1. LiPr4Ga12 in Im-3m: r²SCAN (remark: 4f moments left out) total magnetic moment per atom 0.0 Bohr magnetons per atom
2. Ba3Sr4O7 (barium strontium oxide) in #71, V(Sr), Wyckoff position 4i (0, 0, 0.43): r2SCAN with HSE06 band edges (remark: further charges may be stable) FWHM at room temperature of the luminescence from electron capture by a centre of charge -1 0.51 eV
3. Pd2In2O7 pyrochlore: r²SCAN first-neighbor distance r(Pd–O) 1.98 angstrom, first-neighbor distance r(In–O) 2.15 angstrom
4. ordered In0.5Ga0.5At3 in #5: BEEF-vdW conduction-band effective mass 0.22 m_0
5. ordered Rb0.5Na0.5AlCl4 in #148: r2SCAN+rVV10 energy above hull (E_hull) 0.0 meV/atom, cohesive energy 3.71 eV atom⁻¹, volumetric mass density 2.34 g/cm^3
6. LiCa7Ge3H3 in Pnma: r2SCAN shifted to the HSE06 gap long-wavelength refractive index 3.29, ion-clamped dielectric constant 10.8, n at 589 nm 4.17, birefringence in the long-wavelength limit 0.157, double refraction for 589 nm light 0.556, threshold energy for direct absorption of 1 per micrometer 1.42 eV
7. C6H4KN3O3S in #19: r2SCAN+rVV10 elastic tensor component C44 7.3 GPa, elastic tensor component C55 10.1 GPa, elastic tensor component C66 13.6 GPa
8. Sr2CuAuSb2 in P-6m2: r2SCAN+rVV10 elastic tensor component C11 135 GPa, elastic tensor component C12 52.0 GPa, elastic tensor component C13 25.3 GPa, elastic tensor component C33 69.1 GPa, elastic tensor component C44 30.5 GPa
9. KNpF4 (potassium neptunium fluoride) in #65: r²SCAN conduction-band effective mass 13.00 m_0
10. Ni2CoSe2 (nickel cobalt selenide) in #72: r²SCAN total magnetic moment per atom 0.0 Bohr magnetons per atom
11. Pd2Ge (palladium germanide) in #139: r²SCAN R(450 nm) 43 %, R(550 nm) 58 %, R(633 nm) 63 %, R(650 nm) 64 %
12. intermetallic CoIr in #141, (112) surface plane, top layer CoIr, then CoIr: r²SCAN surface formation energy 2.2 J/m²
13. Ba8Pt2Ag3 in C2/m: r²SCAN ρλ product along the least favorable axis 47.5 ×10⁻¹⁶ Ω m², charge-current spin polarization Pj 21 %
14. Rb2CoF5 (rubidium cobalt fluoride) in #47: r2SCAN+U average Rb Bader charge 0.92 e, average Co Bader charge 1.97 e, average F Bader charge -0.76 e
15. mercuric bromide in #36: r2SCAN+rVV10 first-neighbor distance r(Hg–Br) 2.50 angstrom
16. Na2Er2O(BO3)2 in P21/c: r²SCAN square root of the per-axis mean-square displacement (MSD) of Na at 0 K 0.066 angstrom, square root of the per-axis mean-square displacement (MSD) of Er at 0 K 0.030 angstrom, square root of the per-axis mean-square displacement (MSD) of B at 0 K 0.052 angstrom, square root of the per-axis mean-square displacement (MSD) of O at 0 K 0.058 angstrom
17. ZnS0.1875Se0.8125/GaAs0.8125P0.1875 on Ge(110): HSE06 with spin–orbit coupling valence band offset ΔEv (positive if lower in GaAs0.8125P0.1875) -0.964 eV, computed band gap Eg of ZnS0.1875Se0.8125 2.360 eV, computed band gap Eg of GaAs0.8125P0.1875 1.440 eV
18. intermetallic Ni5RuPt4 in #123: r²SCAN D(EF) with spin-orbit interaction 0.96 per eV per atom, binding energy per atom relative to free atoms (SOC included) 5.01 eV atom⁻¹
19. Sr2Ga2SiO7 in #4: r²SCAN conduction-band Fröhlich electron–phonon coupling constant 2.34, electron polaron binding energy Ep 131 meV, polaron mass for electrons 0.67 m_0, hole Fröhlich parameter αh 9.47, mean longitudinal optical phonon energy 54 meV
20. intermetallic TaPd in #129: r2SCAN+SOC average volume per atom 16 Å³/atom
21. crystalline PdRu deposited on amorphous Al2O3, with 4.5 O/nm² at the interface: r2SCAN with HSE06 band edges (remark: a learned potential made the glass; doubtful) p-type SBH 2.699 eV
22. FrNbCl6 (francium niobium chloride) in #15: r2SCAN+rVV10 zz component of the Fr electric-field-gradient tensor in its principal axis system 1.58 ×10²¹ V/m², quadrupole asymmetry parameter for francium 0.88, zz component of the Nb electric-field-gradient tensor in its principal axis system -0.50 ×10²¹ V/m², quadrupole asymmetry parameter for niobium 0.57, magnitude of the Nb quadrupole coupling constant 3.86 MHz, highest ν_NQR(Nb) 0.626 MHz
23. BaPbRhGe2 (barium lead rhodium germanide) in #107: SevenNet-l3i5 (machine-learned potential) (remark: without LO-TO splitting) highest optical phonon frequency at Γ 191 cm-1
24. Pnma GeSe(001) on P4/nmm CaHI(001): r2SCAN+rVV10 with HSE06 band edges valence band offset ΔEv (positive if lower in CaHI) 1.88 eV, conduction band offset ΔEc (positive if lower in CaHI) -0.70 eV